DFT results

Al2As5Sc4Se [P1, No. 1]
functional: SOGGA
unit cell volume (Z = 1): 231.6 Å³
volume per atom: 19.30 Å³

As2GaSc6Se3 [C2/m, No. 12]
functional: r²SCAN
unit cell volume (24 atoms): 495.4 Å³

Ca3Fe2PbO9 [P-3m1]
functional: r²SCAN
volume of the conventional unit cell: 187.8 Å³
number of formula units Z: 1

FeMg6O8 [Fm-3m, No. 225]
functional: r²SCAN
unit cell volume: 589.2 Å³
number of formula units Z: 4